First-principles data

TaV2MoC4 (R3m) / HSE / unit-cell volume (hexagonal axes, Z = 3) 232.0 Å³ / volume per atom 9.668 Å³
K5NaS4O12Cl2 (P4/mnc) / r²SCAN / unit cell volume 837.6 Å³ / number of formula units Z 2 / volume per atom 17.45 Å³
Ge3Sn2SiN8 (Pm) / r²SCAN / volume of the conventional unit cell 186.6 Å³ / number of formula units Z 1 / volume per atom 13.33 Å³
SnLi2Se3 (Cc) / r²SCAN / cell volume V 618.0 Å³ / number of formula units Z 4
Mg2TeSe (R3m) / r²SCAN+rVV10 / conventional cell volume (hexagonal axes, 12 atoms) 354.7 Å³
MnCl2 (manganese(II) chloride) (P4_2/mnm) / r²SCAN+U / cell volume V 138.3 Å³ / number of atoms in the cell 6 / volume per atom 23.05 Å³
Al2InP2N (Imm2) / GGA-PBEsol / volume of the unit cell 218.2 Å³ / number of atoms in the cell 12
Sc5SeO4 (R-3m) / r²SCAN / unit-cell volume (hexagonal axes) 379.2 Å³ / number of formula units Z 3
Ba2MnS3 (Pnma) / r²SCAN+rVV10 / unit cell volume 644.4 Å³ / number of atoms in the cell 24 / volume per atom 26.85 Å³
CuCaGe (P6_3/mmc) / GAM (remark: doubtful: it relaxed to a cell whose proportions differ from the given one's by over 8%) / unit cell volume (Z = 2) 122.4 Å³
Y7Pt3 (P63mc) / r²SCAN / unit-cell volume (Z = 2) 539.0 Å³ / volume per atom 26.95 Å³
GaCdLa (P6_3/mmc) / r²SCAN / volume of the conventional unit cell (6 atoms) 154.1 Å³
Ni4Fe (C2/m) / EAM (force field) / unit cell volume 106.4 Å³ / number of formula units Z 2 / volume per atom 10.64 Å³
orthorhombic thallium fluoride (Pbcm) / r²SCAN / cell volume 175.2 Å³ / number of atoms in the cell 8 / volume per atom 21.90 Å³
TiSiC2 (P-4m2) / GGA-PBE / unit cell volume 47.49 Å³ / number of atoms in the cell 4 / volume per atom 11.87 Å³
Bi3Sb (Pm) / GGA-PBEsol / cell volume 134.0 Å³ / number of atoms in the cell 4 / volume per atom 33.51 Å³